DFT results

[r²SCAN with HSE06 band edges] B-Ta2O5, substitutional hydrogen on the oxygen site, Wyckoff site 8f, x = 0.11, y = 0.45, z = 0.97 (remark: further charges may be stable): number of unpaired electrons in the +1 charge state = 0.00, number of unpaired electrons in the 0 charge state = 1
[r²SCAN with HSE06 band edges] tetragonal La2O2Te (space group #139), substitutional zirconium on the lanthanum site: number of unpaired electrons in the +1 charge state = 0.00, number of unpaired electrons in the 0 charge state = 1, number of unpaired electrons in the -1 charge state = 0.00